DFT results

Formula  Symmetry  Method  Remark  Result
fluorite CdF₂  -  rVV10  -  unit-cell volume 162.7 Å³; number of formula units Z 4
AgSc2In  P4/mmm  r²SCAN  -  unit-cell volume (4 atoms) 85.38 Å³
ErSbO₄  P2₁/c  r²SCAN  -  unit-cell volume (Z = 4) 293.5 Å³; volume per atom 12.23 Å³
PtRe₂  Pnma  r²SCAN  -  unit-cell volume (Z = 4) 175.8 Å³
CdPb₂S₂Se  Imm2  PET-MAD-S 1.6 (machine-learned potential)  -  unit-cell volume 305.8 Å³; number of atoms in the cell 12
Bi₆NdLi  Fm3̄m  r²SCAN  -  unit-cell volume 957.8 Å³; number of atoms in the cell 32
Nb8Ni3Ru  C2/m  N12  -  unit-cell volume (24 atoms) 372.1 Å³
CoFe₁₁B₄  Pm  PBEsol  -  unit-cell volume (16 atoms) 149.0 Å³
NiGdGe  P6₃/mmc  PET-OMat-S (machine-learned potential)  doubtful: it relaxed to a cell whose proportions differ from the given one's by over 8%  unit-cell volume 114.8 Å³; number of atoms in the cell 6; volume per atom 19.14 Å³
Ni₃In₂As  R3̄m  r²SCAN  -  unit-cell volume (hexagonal axes) 264.1 Å³; number of formula units Z 3
ZnLaCsTe₃  Cmcm  r²SCAN  -  unit-cell volume (24 atoms) 954.0 Å³; volume per atom 39.75 Å³
SnPd₂Cu  Fm3̄m  r²SCAN-L  -  unit-cell volume (16 atoms) 251.5 Å³